DFT results

1. Mg3Se2S (Cmc21, No. 36): DFT-HSE06 smallest vertical energy difference, up to 5 eV, between the electron band and the next band near the conduction band edge in HSE06 1.21 eV